Simulation summary

crystal & symmetry & functional & magnetic moment per formula unit [μB] \\
\hline
Ge3O5F2 & Immm & r²SCAN+rVV10 & 0.00 \\
K2IrTa3O12 & R-3m & r2SCAN meta-GGA & 2.00 \\